First-principles data

| Compound | Space group | Theory | Remark | net magnetic moment μ [μB per atom] |
|---|---|---|---|---|
| Cr2SiB2 | Cmmm | r²SCAN | - | 0.00 |
| Mn2Fe3 | Cmme | r²SCAN | the magnetic order is undecided | 0.00 |